Sn5TeSe4 (space group I4); r²SCAN+rVV10; me*: 0.20 m_0
trigonal Mg5LaP4 (space group #164); DFT-r2SCAN; N_5d(EF) of La in states/(eV·La atom): 0.95; N_4f(EF) of La in states/(eV·La atom): 0.12; N_3p(EF) of P in states/(eV·P atom): 0.049